compound, space group, system, functional, result
1T-NbTe2, P-3m1, (0001) surface, r²SCAN+rVV10, WF 4.77 eV
Mo1 Nb3 Se8, R3m, -, r²SCAN+rVV10, energy barrier for interlayer sliding 1.87 meV Å⁻²; sliding barrier ΔE_slide (larger value if there are two inequivalent gaps) 1.87 meV Å⁻²
Er1 Na2 O8 P1 W1, Ibca, -, r2SCAN, V/N 14.2 A^3/atom
C2/m NbTe₂(20-1)/P4₁32 Ta₃Al₂C(110) interface, -, -, r²SCAN+rVV10, work of separation per unit area 1.17 J/m^2; shortest interatomic distance across the interface 2.59 Å; V_CPD 0.63 eV
C₁₉H₁₈FNO, P2₁, -, r²SCAN with spin–orbit coupling, hole-band spin splitting 0.00 meV; spin-splitting energy ΔE (CB) 0.00 meV
FeNi7, Fm-3m, -, r2SCAN, magnetic moment 1.00 μ_B/atom
Au1 Ga2 Ir1 La1, P4/nmm, -, r2SCAN, La 5d contribution to N(E_F) in states per eV per La atom 0.86; La 4f contribution to N(E_F) in states per eV per La atom 0.10; Ir 5d contribution to N(E_F) in states per eV per Ir atom 0.61; Au 5d contribution to N(E_F) in states per eV per Au atom 0.12; Ga 4s contribution to N(E_F) in states per eV per Ga atom 0.053; Ga 4p contribution to N(E_F) in states per eV per Ga atom 0.59
Cu1 P2, Pna2₁, -, r2SCAN, wavelength of the reflectance dip 490 nm; R at the reflectance dip 23 %
Ca1 F6 Pd2, C2/c, -, r2SCAN, E(VB) − E(VB−1) 0.26 eV
Al1 N1 O1 Zn1, Pmn2₁, -, r2SCAN, formation energy per atom -1.65 eV per atom
In1 S1, C2/m, -, r²SCAN+rVV10, ∂E_g/∂p -332 meV/GPa; calculated derivative of the band gap with respect to ln V 7.32 eV; calculated V(∂E_g^dir/∂V) 2.44 eV; incompressibility K 22.0 GPa
Bi1 Se6 Ti2, C2/m, -, r²SCAN+rVV10, Ti 3d contribution to N(E_F) in states per eV per Ti atom 0.17; Bi 6s contribution to N(E_F) in states per eV per Bi atom 0.073; Bi 6p contribution to N(E_F) in states per eV per Bi atom 0.056; Se 4p contribution to N(E_F) in states per eV per Se atom 0.45